{"formula": "In2Sr3P4", "sg": "Pnnm, no. 58", "case": "temperature: 600, carriers: holes, doping: 19", "xc": "AMSET, without screening, in r2SCAN with spin-orbit coupling", "p-type carrier mobility at 600 K computed with AMSET [cm² V⁻¹ s⁻¹]": 15, "p-type Seebeck coefficient S (10¹⁹ cm⁻³, 600 K, AMSET) [μV/K]": 354, "maximum p-type power factor at 600 K from AMSET [μW/(cm K²)]": 5.4}
{"formula": "Ga2Cu2Se3S", "sg": "C2, no. 5", "xc": "AMSET without the carriers' screening of phonons (r2SCAN's bands fitted to HSE06's, with spin-orbit coupling)", "p-type carrier mobility at 600 K computed with AMSET [cm² V⁻¹ s⁻¹]": 34, "maximum p-type power factor at 600 K from AMSET [μW/(cm K²)]": 26.0, "p-type Seebeck coefficient S (10¹⁹ cm⁻³, 600 K, AMSET) [μV/K]": 414, "peak p-type ZT at 600 K with an assumed lattice thermal conductivity": 0.76, "AMSET-calculated p-type mobility at 600 K along the axis with the second-highest mobility [cm² V⁻¹ s⁻¹]": 28, "hole POP scattering rate at 600 K (undoped crystal) [per ps]": 68.7}